DFT results

With PET-OMAD-S (machine-learned potential), we obtain for TiIr2Au (P4/mmm) an elastic modulus C44 of 171.0 GPa, a νH of 0.265, an aggregate compressional wave velocity VP of 5.010 km s⁻¹, an isotropic aggregate VS of 2.833 km s⁻¹ and a Debye temperature from elastic wave velocities of 383.1 K. With PET-OMat-S (machine-learned potential), we obtain for Mo₆AlSi (P4/mmm) (remark: doubtful: the cell is unstable against strain in DFT) an elastic modulus C44 of 48.15 GPa and a νH of 0.430. With PET-OMat-S (machine-learned potential), we obtain for CrMn₂Ni (P4/mmm) an elastic modulus C44 of 81.97 GPa, a νH of 0.235, an aggregate compressional wave velocity VP of 4.198 km s⁻¹, an isotropic aggregate VS of 2.469 km s⁻¹ and a Debye temperature from elastic wave velocities of 354.1 K. Calculations on Cd₆HfO₈ (Fm-3m) with DFT-HSE06 yield an elastic modulus C44 of 52.50 GPa, a νH of 0.334, an aggregate compressional wave velocity VP of 4.904 km s⁻¹, an isotropic aggregate VS of 2.448 km s⁻¹ and a Debye temperature from elastic wave velocities of 340.8 K. With PET-OMAD-S (machine-learned potential), we obtain for Zn₃Se₂Te (P3m1) an elastic modulus C44 of 21.09 GPa, a νH of 0.302, an aggregate compressional wave velocity VP of 4.077 km s⁻¹, an isotropic aggregate VS of 2.172 km s⁻¹ and a Debye temperature from elastic wave velocities of 249.6 K. Calculations on GaB₄N₄P (R3m) with PET-MAD-S 1.6 (machine-learned potential) yield an elastic modulus C44 of 162.1 GPa, a νH of 0.230, a Vickers hardness predicted by an empirical model of 25.02 GPa, an aggregate compressional wave velocity VP of 10.71 km s⁻¹, an isotropic aggregate VS of 6.339 km s⁻¹ and a Debye temperature from elastic wave velocities of 1043 K. With SevenNet-l3i5 (machine-learned potential), we obtain for LiRuBi₂O₆ (R3) (remark: not the ground state) an elastic modulus C44 of 28.83 GPa, a νH of 0.244, an aggregate compressional wave velocity VP of 3.380 km s⁻¹, an isotropic aggregate VS of 1.968 km s⁻¹ and a Debye temperature from elastic wave velocities of 275.3 K. Calculations on Lu₆Pb₃O₂ (I4/mmm) with MACE-MPA-0 (machine-learned potential) yield an elastic modulus C44 of 21.44 GPa, a νH of 0.279, an aggregate compressional wave velocity VP of 3.006 km s⁻¹, an isotropic aggregate VS of 1.663 km s⁻¹ and a Debye temperature from elastic wave velocities of 192.1 K. With DFT-PBEsol, we obtain for InGaAlAs₃ (P6₃mc) an elastic modulus C44 of 27.07 GPa, a νH of 0.277, a Vickers hardness predicted by an empirical model of 5.095 GPa, an aggregate compressional wave velocity VP of 4.709 km s⁻¹, an isotropic aggregate VS of 2.616 km s⁻¹ and a Debye temperature from elastic wave velocities of 298.7 K. Calculations on MgRh₂AgB (P4/mmm) with SevenNet-l3i5 (machine-learned potential) yield an elastic modulus C44 of 7.44 GPa, a νH of 0.399, an aggregate compressional wave velocity VP of 4.845 km s⁻¹, an isotropic aggregate VS of 1.984 km s⁻¹ and a Debye temperature from elastic wave velocities of 272.8 K. With SevenNet-l3i5+D3(BJ) (machine-learned potential), we obtain for Cd₆ZnSe₃Te₄ (R3m) an elastic modulus C44 of 10.30 GPa, a νH of 0.373, an aggregate compressional wave velocity VP of 3.220 km s⁻¹, an isotropic aggregate VS of 1.451 km s⁻¹ and a Debye temperature from elastic wave velocities of 154.9 K. With PET-MAD-S 1.6 (machine-learned potential), we obtain for Nb₆CN₅ (P-31m) an elastic modulus C44 of 174.7 GPa, a νH of 0.212, an aggregate compressional wave velocity VP of 7.829 km s⁻¹, an isotropic aggregate VS of 4.733 km s⁻¹ and a Debye temperature from elastic wave velocities of 704.5 K. Calculations on V₄Ta₅ (I4/mmm) with PET-OMat-S (machine-learned potential) yield an elastic modulus C44 of 25.53 GPa, a νH of 0.420, an aggregate compressional wave velocity VP of 4.143 km s⁻¹, an isotropic aggregate VS of 1.539 km s⁻¹ and a Debye temperature from elastic wave velocities of 205.4 K. Calculations on LiLuSe₂ (R-3m) with DFT-r2SCAN yield an elastic modulus C44 of 20.98 GPa, a νH of 0.234, an aggregate compressional wave velocity VP of 3.682 km s⁻¹, an isotropic aggregate VS of 2.169 km s⁻¹ and a Debye temperature from elastic wave velocities of 254.8 K. Calculations on Ge₃C (P-3m1) with PET-OMAD-S (machine-learned potential) yield an elastic modulus C44 of 49.98 GPa, a νH of 0.270, a Vickers hardness predicted by an empirical model of 7.766 GPa, an aggregate compressional wave velocity VP of 5.381 km s⁻¹, an isotropic aggregate VS of 3.020 km s⁻¹ and a Debye temperature from elastic wave velocities of 389.7 K. Calculations on FeMoAl (P-3m1) with EAM (force field) (remark: not the ground state; doubtful: it relaxed to a cell whose proportions differ from the given one's by over 8%) yield an elastic modulus C44 of 33.44 GPa, a Γ-point frequency of the computational cell's topmost phonon branch of 320.6 cm^-1, a mixing energy relative to Fe₂Al and Mo₂Al in the P-3m1 structure of 10.79 meV atom⁻¹, a νH of 0.334, an aggregate compressional wave velocity VP of 5.169 km s⁻¹ and an isotropic aggregate VS of 2.580 km s⁻¹. With MACE-MPA-0 (machine-learned potential), we obtain for EuAg₂GaGe (I4mm) an elastic modulus C44 of 29.11 GPa, a νH of 0.319, an aggregate compressional wave velocity VP of 3.390 km s⁻¹, an isotropic aggregate VS of 1.748 km s⁻¹ and a Debye temperature from elastic wave velocities of 209.4 K. With PET-OMAD-S+D3(BJ) (machine-learned potential), we obtain for HfSiC2 (P63mc) an elastic modulus C44 of 36.09 GPa, a νH of 0.349, an aggregate compressional wave velocity VP of 5.840 km s⁻¹, an isotropic aggregate VS of 2.812 km s⁻¹ and a Debye temperature from elastic wave velocities of 402.3 K. With PET-OMAD-S+D3(BJ) (machine-learned potential), we obtain for InBiTeSe (R-3m) (2 + 2 superlattice) (remark: doubtful: it relaxed to a cell whose proportions differ from the given one's by over 8%) an elastic modulus C44 of 40.71 GPa, a νH of 0.326, an aggregate compressional wave velocity VP of 2.898 km s⁻¹, an isotropic aggregate VS of 1.472 km s⁻¹ and a Debye temperature from elastic wave velocities of 162.1 K. With SevenNet-l3i5 (machine-learned potential), we obtain for MoTlOF₂ (P4/mmm) an elastic modulus C44 of 23.22 GPa, a νH of 0.367, an aggregate compressional wave velocity VP of 4.634 km s⁻¹, an isotropic aggregate VS of 2.124 km s⁻¹ and a Debye temperature from elastic wave velocities of 281.6 K. Calculations on Ir₂RhAl₄ (R-3m) with PET-OMat-S (machine-learned potential) yield an elastic modulus C44 of 65.10 GPa, a νH of 0.313, an aggregate compressional wave velocity VP of 5.347 km s⁻¹, an isotropic aggregate VS of 2.791 km s⁻¹ and a Debye temperature from elastic wave velocities of 376.3 K. Calculations on hafnium germanate (P-42₁m) with PET-OMAD-S (machine-learned potential) yield an elastic modulus C44 of 114.1 GPa, a νH of 0.281, an aggregate compressional wave velocity VP of 6.733 km s⁻¹, an isotropic aggregate VS of 3.715 km s⁻¹ and a Debye temperature from elastic wave velocities of 556.3 K. With PET-MAD-S 1.6 (machine-learned potential), we obtain for Bi₆MoO₁₂ (R-3) an elastic modulus C44 of 25.87 GPa and a νH of 0.323. With PET-OMat-S (machine-learned potential), we obtain for WAu₆Sn (P4/mmm) an elastic modulus C44 of 18.35 GPa, a νH of 0.454, an aggregate compressional wave velocity VP of 2.910 km s⁻¹, an isotropic aggregate VS of 0.843 km s⁻¹ and a Debye temperature from elastic wave velocities of 108.2 K. With MACE-MPA-0 (machine-learned potential), we obtain for MgCd₂HgS₄ (I-42m) an elastic modulus C44 of 25.13 GPa, a νH of 0.360, an aggregate compressional wave velocity VP of 3.905 km s⁻¹, an isotropic aggregate VS of 1.826 km s⁻¹ and a Debye temperature from elastic wave velocities of 207.6 K. Calculations on Nb2MoNi (Fm-3m) with DFT-PBEsol yield an elastic modulus C44 of 81.05 GPa, a νH of 0.370, an aggregate compressional wave velocity VP of 5.673 km s⁻¹, an isotropic aggregate VS of 2.575 km s⁻¹ and a Debye temperature from elastic wave velocities of 348.2 K. With PET-OMat-S (machine-learned potential), we obtain for Be2CdZn2Se5 (I-4m2) an elastic modulus C44 of 35.40 GPa, a νH of 0.287, an aggregate compressional wave velocity VP of 4.457 km s⁻¹, an isotropic aggregate VS of 2.434 km s⁻¹ and a Debye temperature from elastic wave velocities of 288.1 K. With PET-OMat-S (machine-learned potential), we obtain for Cr6AlSi (P4/mmm) an elastic modulus C44 of 117.6 GPa, a νH of 0.212, an aggregate compressional wave velocity VP of 6.946 km s⁻¹, an isotropic aggregate VS of 4.198 km s⁻¹ and a Debye temperature from elastic wave velocities of 595.8 K. Calculations on PtAlSn (F-43m) with DFT-PBEsol yield an elastic modulus C44 of 38.65 GPa, an orientationally averaged unscreened plasma frequency of 7.000 eV, a product of resistivity and electron mean free path, averaged over directions of 10.65 10⁻¹⁶ Ω m², a νH of 0.370, an aggregate compressional wave velocity VP of 4.234 km s⁻¹ and an isotropic aggregate VS of 1.925 km s⁻¹. Calculations on BaSrCl₄ (R-3m) with vdW-DF3-opt1 yield an elastic modulus C44 of 17.79 GPa, a νH of 0.340, an aggregate compressional wave velocity VP of 4.014 km s⁻¹, an isotropic aggregate VS of 1.975 km s⁻¹ and a Debye temperature from elastic wave velocities of 213.5 K. With SevenNet-l3i5 (machine-learned potential), we obtain for MnPt₂PdCo₂ (P4mm) an elastic modulus C44 of 83.09 GPa, a νH of 0.360, an aggregate compressional wave velocity VP of 4.663 km s⁻¹, an isotropic aggregate VS of 2.179 km s⁻¹ and a Debye temperature from elastic wave velocities of 308.9 K. With PET-OMat-S (machine-learned potential), we obtain for RuRh₂Ga₃ (P4/mmm) an elastic modulus C44 of 70.54 GPa, a νH of 0.313, an aggregate compressional wave velocity VP of 5.304 km s⁻¹, an isotropic aggregate VS of 2.767 km s⁻¹ and a Debye temperature from elastic wave velocities of 382.9 K.